| crystal | space group | functional | remark | magnetic moment per formula unit [μB] |
|---|---|---|---|---|
| Mn2CoAl3 | P4/mmm | DFT-LDA | doubtful: it relaxed to a cell whose proportions differ from the given one's by over 8%; other calculations of this phase find no net moment | 3.48 |
| CsKSn2O3 | R-3m | r2SCAN meta-GGA | - | 0.00 |
| Sr2GaNbO6 | Fm-3m | PBE0 | - | 0.00 |
| Cu3 Ni1 S5 Si1 | P1 | r2SCAN meta-GGA | - | 0.00 |